DFT results

Q: What does SCAN give for CdBeTiSe4 (I-4) (remark: doubtful: it includes the strain energy of another functional's geometry)?
A: The formation energy is -0.86 eV/atom.